Formula & Symmetry & Theory & Remark & Energy of mixing from ZnTi2O5 and CdTi2O5 in the Cmcm structure [meV/atom] \\
\hline
ordered Zn$_{0.5}$Cd$_{0.5}$Ti$_{2}$O$_{5}$ & No. 38 & optB86b-vdW & doubtful: it includes the strain energy of another functional's geometry & 7.639 \\